Simulation summary

| compound | space group | system | functional | remark | result |
|---|---|---|---|---|---|
| Ba5Sb4 | Cmce | Te on Sb's site, site 8d at 0.2 0 0, in the growth that favours it most | r²SCAN+rVV10 with HSE06 band edges | - | formation energy at the VBM for charge state +1 -0.02 eV; formation energy at the VBM for charge state 0 0.32 eV; formation energy at the VBM for charge state -1 0.75 eV |
| ilmenite LN | - | native oxygen interstitial (Oᵢ), under the most favorable growth conditions for the defect | r²SCAN with HSE06 band edges | - | formation energy at the VBM for charge state -2 9.20 eV |
| FeSbS | P21/c | As on S's site, in the growth that favours it most | r²SCAN with HSE06 band edges | - | formation energy at the VBM for charge state 0 -0.01 eV; formation energy at the VBM for charge state -1 0.59 eV |
| Li5 O4 Tl1 | No. 137 | dysprosium atom occupying a thallium lattice site (Dy_Tl), under the most favorable growth conditions for the defect | r²SCAN with HSE06 band edges | - | formation energy at the VBM for charge state +2 0.43 eV; formation energy at the VBM for charge state +1 -0.36 eV; formation energy at the VBM for charge state 0 0.52 eV |
| La1 Sb3 Te6 | No. 11 | antisite lanthanum on the antimony sublattice (La_Sb), 2e position (0.95, 0.25, 0.69), grown under conditions most conducive to this defect | r²SCAN+rVV10 with HSE06 band edges | - | formation energy at the VBM for charge state 0 0.44 eV |
| Hg2 Rb2 Sn1 Te4 | No. 12 | antisite tin on the mercury sublattice (Sn_Hg), under the most favorable growth conditions for the defect | r²SCAN+rVV10 with HSE06 band edges | further charges may be stable | formation energy at the VBM for charge state +2 0.00 eV; formation energy at the VBM for charge state +1 0.19 eV; formation energy at the VBM for charge state 0 0.36 eV |
| Li5ReO6 | C2/m | Zn on Li's site, site 4g at 0 0.32 0, in the growth that favours it most | r²SCAN with HSE06 band edges | further charges may be stable | formation energy at the VBM for charge state +1 -2.60 eV; formation energy at the VBM for charge state 0 0.06 eV |
| Mg2Mo3O8 | P63mc | Mo vacancy, in the growth that favours it most | r²SCAN with HSE06 band edges | further charges may be stable | formation energy at the VBM for charge state 0 2.70 eV |